Calculated properties

Compound, Space group, Functional, Result
BiLa2Te, Fddd, r²SCAN+SOC, unit cell volume 1137 Å³; number of atoms in the cell 32
Ti2Hf2C3, C2/m, DFT (PBEsol), unit cell volume (14 atoms) 179.2 Å³
InGa3AsP3, R3m, HSE12, unit cell volume (hexagonal axes) 532.5 Å³; number of formula units Z 3; volume per atom 22.19 Å³
SnGeTe2, Cm, r2SCAN meta-GGA, unit cell volume 489.8 Å³; number of formula units Z 4
Cu2ZnTiS4, Pmn21, DFT (PBEsol), unit cell volume (16 atoms) 295.1 Å³; volume per atom 18.44 Å³
CsNO3, P3_1, DFT (PBE), unit cell volume 860.8 Å³; number of atoms in the cell 45
Hf5Se4, I4/m, r2SCAN meta-GGA, unit cell volume (Z = 2) 381.3 Å³
Al2CuAgTe4, I-42m, MACE-MPA-0 (machine-learned potential), unit cell volume 478.1 Å³; number of formula units Z 2